First-principles data

rhombohedral Ta5V2Fe6 (R-3m) by PBE -> unit-cell volume (hexagonal axes, 39 atoms) 545.6 Å³, volume per atom 13.99 Å³
hexagonal YbAgGe (P-62m) by BLYP -> volume of the unit cell (9 atoms) 203.9 Å³
tetragonal carbon dioxide (CO2) (P4_2/mnm) by HSE06+D3 -> unit cell volume 90.64 Å³, number of formula units Z 2, volume per atom 15.11 Å³
beryllonite (sodium beryllium phosphate) by r2SCANh -> conventional cell volume (84 atoms) 889.6 Å³
tetragonal europium hydride chloride (EuHCl) (P4/nmm) by PBEsol -> unit cell volume (6 atoms) 104.0 Å³
rhombohedral cesium cadmium triiodide (CsCdI3) (R-3m) by r2SCAN+rVV10 -> unit cell volume (hexagonal axes) 2503 Å³, number of atoms in the cell 60, volume per atom 41.72 Å³
TaFeSi (Ama2) by r2SCAN -> unit cell volume 312.7 Å³, number of atoms in the cell 24
tetragonal Mo4BSi (P4/mcc) by PBEsol -> unit-cell volume (12 atoms) 156.7 Å³, volume per atom 13.06 Å³